Simulation summary

* Ni2BiTe (P-6m2): r2SCAN+rVV10 volume of the unit cell (4 atoms) 73.76 Å³, volume per atom 18.44 Å³
* CdIn2SnP4 (I-42m): r2SCAN+rVV10 volume of the unit cell (16 atoms) 405.4 Å³
* MoCuAl (I4mm): LDA volume of the unit cell 80.25 Å³, number of atoms in the cell 6
* La6IrTe2 (P-62m): PBEsol volume of the unit cell (9 atoms) 262.8 Å³
* Nb2WRu4Co (C2/m): PET-OMat-S (machine-learned potential) volume of the unit cell (16 atoms) 236.8 Å³, volume per atom 14.80 Å³
* TiCo2Al (P4/mmm): MACE-MPA-0 (machine-learned potential) volume of the unit cell (Z = 1) 49.25 Å³, volume per atom 12.31 Å³
* Zr2Ti2PdPt3Si4 (Fmm2): PET-OMat-S (machine-learned potential) volume of the unit cell (Z = 4) 866.4 Å³
* Li2PtF6 (Fm-3m): HSE06 volume of the unit cell 474.4 Å³, number of atoms in the cell 36, volume per atom 13.18 Å³
* InGaTe2 (R3m): PBEsol+D3(BJ) volume of the unit cell (hexagonal axes) 362.3 Å³, number of formula units Z 3
* tin dibromide (SnBr2) (Pnma): optB86b-vdW volume of the unit cell (Z = 4) 363.6 Å³
* Mn3Co2Si3 (Cmcm): PBE volume of the unit cell (32 atoms) 361.0 Å³
* Lu2CI2 (R-3m): HSE06+D3 volume of the unit cell (hexagonal axes) 363.0 Å³, number of formula units Z 3
* Rh2Pt (P-3m1): r2SCAN volume of the unit cell 42.78 Å³, number of atoms in the cell 3, volume per atom 14.26 Å³
* LaO2 (Immm): PBEsol volume of the unit cell (12 atoms) 192.8 Å³
* WMo2 (P-1): HISS volume of the unit cell (6 atoms) 92.78 Å³
* Ru2Al (P-3m1): SevenNet-l3i5 (machine-learned potential) (remark: not the ground state) volume of the unit cell 83.46 Å³, number of formula units Z 2
* Hf6CNO (P312): MS-B86bl volume of the unit cell (9 atoms) 138.8 Å³, volume per atom 15.42 Å³
* In2Ga2PAs3 (R3m): PBEsol volume of the unit cell (hexagonal axes) 593.3 Å³, number of formula units Z 3
* BaPdZn3 (I4mm): r2SCAN volume of the unit cell (Z = 2) 214.3 Å³
* Mg8SiGe3O16 (Pm): r2SCAN volume of the unit cell 299.4 Å³, number of formula units Z 1
* AlGaS3 (R3m): PET-OMAD-S+D3(BJ) (machine-learned potential) volume of the unit cell (hexagonal axes) 261.0 Å³, number of atoms in the cell 15
* Hf4TiVN4 (Cm): MACE-MPA-0 (machine-learned potential) volume of the unit cell 258.1 Å³, number of atoms in the cell 20, volume per atom 12.90 Å³
* LiHgBiF6 (P3): r2SCAN+D3(BJ)+SOC volume of the unit cell 108.5 Å³, number of formula units Z 1
* GeSiCSn (P3m1): rev-vdW-DF2 volume of the unit cell (Z = 2) 149.2 Å³
* Ta14AuS2 (R-3): r2SCAN volume of the unit cell (hexagonal axes, 51 atoms) 880.8 Å³
* TaFe3 (Cmcm): r2SCAN volume of the unit cell (16 atoms) 206.9 Å³, volume per atom 12.93 Å³
* Zr6PtPd (Pm-3): EAM (force field) volume of the unit cell (Z = 1) 173.5 Å³
* InGa2B2As5 (R3m): HSE06 volume of the unit cell (hexagonal axes) 602.7 Å³, number of atoms in the cell 30
* CaMgRh2O5 (P21/m): r2SCAN volume of the unit cell 382.0 Å³, number of atoms in the cell 36, volume per atom 10.61 Å³
* lithium strontium orthosilicate (Li2SrSiO4) (I-42m): r2SCAN volume of the unit cell 177.8 Å³, number of formula units Z 2, volume per atom 11.11 Å³
* CsKPo4 (P4/mmm): r2SCAN+rVV10 volume of the unit cell (6 atoms) 264.9 Å³
* PdP2O6 (Pmna): r2SCAN volume of the unit cell (Z = 2) 244.6 Å³